Simulation summary

Compound & Functional & Remark & Electron barrier height [eV] & Hole barrier height [eV] \\
\hline
ZrSi$_{2}$/Si(001) metal-semiconductor junction, with Ga segregated at the interface & r2SCAN with HSE06 band edges & this method failed its lab check & 0.56 & 0.56 \\
Pnnm Zr2Se(100) on I41/a SrZnF4(112) & r2SCAN+rVV10 with HSE06 band edges & this method failed a lab check: a barrier's change between two metals on one substrate & 1.00 & 6.66 \\
Pd$_{7}$Se$_{4}$(010) deposited on TiO$_{2}$(101) [I4$_{1}$/amd] & r2SCAN+rVV10 with HSE06 band edges & this method failed a lab check: a barrier's change between two metals on one substrate & 0.24 & 3.35 \\
LaSn3 on GaN(10-10) & r2SCAN with HSE06 band edges & this method failed its lab check & 0.68 & 2.47 \\
ZrH$_{2}$(101) deposited on FeS$_{2}$(100) & r2SCAN+rVV10 with HSE06 band edges & this method failed a lab check: a barrier's change between two metals on one substrate & 0.46 & 1.78 \\
NbB$_{2}$(10$\bar{1}$1) deposited on CuGaTe$_{2}$(110) & r2SCAN+rVV10 with HSE06 band edges & this method failed a lab check: a barrier's change between two metals on one substrate & 0.76 & 0.44 \\
Al/InAlAs$_{2}$(110) metal-semiconductor junction & r2SCAN with HSE06 band edges & this method failed a lab check: a barrier's change between two contacts on one III–V crystal; this method failed a lab check: a barrier's change between two nitrides or other such compounds on Si or Ge & 0.53 & 0.83 \\
AcH$_{2}$(111) deposited on GaAs(111)B, fit 2 & r2SCAN+rVV10 with HSE06 band edges & this method failed a lab check: a barrier's change between two metals on one substrate & 0.957 & 0.349 \\